Calculated properties

Al on C's site in 3C-SiC (F-43m) was studied in HSE06 (remark: further charges may be stable), where its transition level above valence band (+1/0) equals 1.36 eV, its transition level below conduction band (+1/0) equals 0.87 eV, its transition level above valence band (0/-1) equals 1.83 eV and its transition level below conduction band (0/-1) equals 0.40 eV. Experiment gives SiC (3C, F-43m) a defect level above the valence band of 269 meV, or 0.269 eV (for Al, acceptor) and a defect level above the valence band of 270 meV (for Al, 300 K, acceptor, shallowest reported). O vacancy in LaAgOS (P4/nmm) was studied in HSE06 (remark: further charges may be stable; The perfect crystal gains by a distortion that a defect or a carrier set off in another calculation, so it is probably unstable at 0 K, and these numbers are for the undistorted form), where its transition level above valence band (+2/+1) equals 1.74 eV and its transition level below conduction band (+2/+1) equals 0.63 eV. La2O2(SO4) (C2/c) was studied in vdW-DF2, where its energy of formation equals -2.90 eV per atom. Within r2SCAN, the ordered Sc₀.₅Ga₀.₅N(101̄0) surface (R3̄m) (3.6 Å thin film) is found to have a surface electron affinity of 3.30 eV. Within PBEsol, Mn₃Ti₅ (P4/mmm) (at the lattice parameters of Zr₅Mn₃) (remark: doubtful) is found to have a calculated band gap of 0.00 eV. Hf6AuIn (Pm-3) was studied in r2SCAN, where its plasma frequency equals 2.92 eV, its rms Fermi velocity equals 2.71 ×10⁵ m/s and its resistivity times mean free path equals 17.3 ×10⁻¹⁶ Ω m². ZnBaSe₂ (Pnma) was studied in r2SCAN+rVV10 and r2SCAN, where its electron Frohlich coupling equals 1.92, its electron polaron binding equals 42 meV, its electron polaron mass equals 0.76 m_e and its mean longitudinal polar phonon equals 22 meV. Within r2SCAN, corrected for spin-orbit coupling, Cs2AgSbCl6 double perovskite (Fm-3m) is found to have a calculated least direct gap of 2.61 eV. Within HSE06, CuPdSc₂ (P4/mmm) (at the lattice parameters of Sc₂PdAg) is found to have a density of states within about 0.2 eV of the Fermi level of 0.623 states/eV per atom and a mean Fermi velocity of 5.629 10⁵ m/s. Within r2SCAN, CoMg₂Ge (P6₃/mmc) is found to have an interband ε2 (0.5 eV) of 7.4, an interband ε2 (0.75 eV) of 31, an interband ε2 (1 eV) of 19, an interband ε2 (1.25 eV) of 15, an interband ε2 (1.5 eV) of 23 and an interband ε2 (2 eV) of 14. Within r2SCAN, Au₂NbMg (P4/mmm) (remark: metallic, and in good metals electrons carry most of the heat) is found to have a bulk over shear modulus of 2.76, a longitudinal sound speed of 3.99 km/s, a transverse sound speed of 1.97 km/s, a mean sound speed of 2.21 km/s, a Debye temperature of 255 K and a minimum lattice thermal conductivity of 0.66 W/(m K). Within r2SCAN, Y2Si (Pnma) is found to have a magnon bandwidth of 1090 meV.